At the r2SCAN level, NdNi2Bi2 (space group P4/nmm, tetragonal) shows a unit cell volume of 215.9 Å³ and a number of atoms in the cell of 10. According to PET-MAD-S 1.6 (machine-learned potential), MgCdS2 (space group P-4m2) has a conventional cell volume (4 atoms) of 95.85 Å³. According to r2SCAN, BaAg2ZnF8 (space group P-1) has a volume of the unit cell (12 atoms) of 182.9 Å³. At the HSE06 level, Y3Co2In4 (space group P-6) shows a unit cell volume (Z = 1) of 192.4 Å³. At the HSE06 level, PdCuZn2 (space group Pmmn) shows a unit-cell volume (8 atoms) of 109.6 Å³. According to PBEsol, ordered PbSnSe0.5S1.5 (space group Cm, monoclinic) has a conventional cell volume of 404.6 Å³ and a number of atoms in the cell of 16. According to r2SCAN+rVV10, AsTeI (space group R3m, rhombohedral) has a unit-cell volume (hexagonal axes, Z = 3) of 289.7 Å³. At the PBE level, BiCrO3 (space group R32, rhombohedral) shows a conventional cell volume (hexagonal axes) of 395.9 Å³ and a number of formula units Z of 6. At the AM05 level, BaPbW2O6 (space group Fm-3m, cubic) shows a volume of the conventional unit cell (Z = 4) of 512.8 Å³. According to PET-OMat-S (machine-learned potential), Zn2SnPbSb4 (space group I-4, tetragonal) has a cell volume of 535.9 Å³ and a number of formula units Z of 2. At the PBE level, wurtzite CuCl (space group P6_3mc, hexagonal) shows a unit cell volume (4 atoms) of 80.56 Å³. According to SevenNet-0 (machine-learned potential), half-Heusler LiInGe (space group F-43m) has a cell volume of 259.9 Å³ and a number of formula units Z of 4. According to PBEsol, Pb3ZnSe4 (space group I-42m, tetragonal) has a volume of the unit cell (16 atoms) of 545.0 Å³. According to PET-MAD-S 1.6 (machine-learned potential), HfWS5 (space group I4mm, tetragonal) has a volume of the conventional unit cell of 477.0 Å³ and a number of formula units Z of 2. At the HSE06 level, MgCuAl (space group Imma, orthorhombic) shows a unit-cell volume of 191.3 Å³ and a number of atoms in the cell of 12. At the EAM (force field) level, Fe6PtNi (space group P4/mmm, tetragonal) (remark: doubtful: it relaxed to a cell whose proportions differ from the given one's by over 8%) shows a volume of the unit cell of 92.24 Å³ and a number of formula units Z of 1.